DFT (r2SCAN) gives EuZnGeS4 in Fddd a resistivity times mean free path along worst axis of 280 ×10⁻¹⁶ Ω m² and a spin polarisation of current of 2 %.
r²SCAN+U predicts that weberite-type AlNiAg2F7 has an energy above hull of 1 meV/atom and a density of 5.26 g/cm³.